ilmenite-type ZnSiO3 [R-3] by DSH → computed widest gap near the Fermi level 7.492 eV, computed gap between filled and empty levels 7.492 eV
2H-copper(I) aluminate [#194], substitutional Pt impurity at the Al site (Pt_Al), 25% Pt-doped by HSE06 → computed widest gap near the Fermi level 1.344 eV, computed gap between filled and empty levels 0.000 eV